DFT results

monoclinic CaAsP (space group Pm), at 600 kelvin; r²SCAN; median free path (heat carriers) 11 nm; median speed (heat carriers) 2.6 km/s; median lifetime (heat carriers) 3.4 ps
trigonal HgPtAsO6 (space group P-31c); r²SCAN; volume 12.1 Å³/atom
rhombohedral Mg2YN (space group R-3m); optB86b-vdW; volume 18.8 Å³/atom
α-CoI2 (space group P-3m1); r2SCAN+U+rVV10 (remark: without LO-TO splitting); highest zone-center phonon frequency 166 cm-1
K4Hf5O12 (space group P-3m1); r²SCAN; strongest infrared line 608 cm-1; strongest infrared line's intensity 4221 km/mol; total infrared intensity 19879 km/mol; highest polar longitudinal frequency 855 cm-1
triclinic NbSbF10 (space group P-1), positive charge carriers (holes); HSE06 + spin-orbit coupling (remark: The holes are so heavy that they may hop rather than move in bands, which the calculation assumes); Seebeck coefficient at 900 K (doping 1e+18 per cm³) 889 μV/K; Seebeck coefficient at 900 K (doping 1e+19 per cm³) 691 μV/K; Seebeck coefficient at 900 K (doping 1e+20 per cm³) 492 μV/K; Seebeck coefficient at 900 K (doping 1e+21 per cm³) 296 μV/K
tetragonal Al2CS (space group P-4m2), at 600 kelvin; r²SCAN; median free path (heat carriers) 54 nm; median speed (heat carriers) 4.6 km/s; median lifetime (heat carriers) 11 ps
tetragonal InSn2I5 (space group I4/mcm); r2SCAN+rVV10; shear modulus 9.6 GPa; Young's modulus 24.1 GPa; Poisson ratio 0.25; density 5.60 g/cm³; hydrostatic bulk modulus 16.3 GPa; universal anisotropy index 0.49